Simulation summary

TlTaO$_2$I$_2$ in P4/mmm
functional: r2SCAN+rVV10
calculated density: 7.38 g/cm^3
energy relative to the most stable decomposition products: 145 meV atom⁻¹
cohesive energy of the solid: 4.90 eV/atom

BaNiF$_4$ in Cmc2$_1$
functional: r2SCAN+rVV10
calculated density: 5.33 g/cm^3
energy relative to the most stable decomposition products: 6 meV atom⁻¹
cohesive energy of the solid: 5.06 eV/atom

NbCuGa2 in P4/mmm
functional: GGA-PBE
calculated density: 8.16 g/cm^3
energy relative to the most stable decomposition products: -25 meV atom⁻¹
cohesive energy of the solid: 4.22 eV/atom
N(E$_F$): 0.23 per eV per atom

Hf$_4$N$_5$ in C2/m
functional: GGA-PBE
calculated density: 11.19 g/cm^3
energy relative to the most stable decomposition products: -32 meV atom⁻¹
cohesive energy of the solid: 7.41 eV/atom
N(E$_F$): 0.18 per eV per atom